Simulation summary

## TlHfH$_2$Cl$_8$ in C2/m
r²SCAN+rVV10 results
Tl 6s partial density of states at the Fermi level per eV per Tl atom: 0.69
Tl 6p partial density of states at the Fermi level per eV per Tl atom: 0.009
Hf 5d partial density of states at the Fermi level per eV per Hf atom: 0.10
H 1s partial density of states at the Fermi level per eV per H atom: 0.00
Cl 3p partial density of states at the Fermi level per eV per Cl atom: 0.096

## SeO$_2$ in Cc
r²SCAN+rVV10 results
E$_{hull}$: 59 meV per atom
cohesive energy E$_c$: 3.49 eV/atom
mass per unit volume: 3.97 g/cm^3
experiment: SeO2 (selenolite, P42/mbc): density 4.162 g/cm³

## Fe2PdPt8 in C2/m
DFT-r2SCAN results
Fe–Pt nearest-neighbor distance: 2.64 Å
Pd–Pt nearest-neighbor distance: 2.75 Å

## CsRbPtCl4Br2 in I-4m2
PBEsol+SOC results
calculated energy band gap: 1.32 eV